According to HSE06+BSE, YFI₂ (space group P6₃/mmc, #194) (+3% (11-20) biaxial strain) has a ground-state direct-exciton binding energy of 0.551 eV, a lowest optically allowed excitonic transition energy of 3.036 eV and a real part of the complex refractive index at 589 nm with excitonic effects of 2.248.

According to HSE06+BSE, CsAcSeTe (space group R3m, #160) has a ground-state direct-exciton binding energy of 0.389 eV, a lowest optically allowed excitonic transition energy of 2.632 eV and a real part of the complex refractive index at 589 nm with excitonic effects of 2.684.